Simulation summary

Q: What does r2SCAN+rVV10 give for AgNb₂Te₄ (C2/m)?
A: The conventional cell volume is 351.3 Å³ and the number of formula units Z is 2.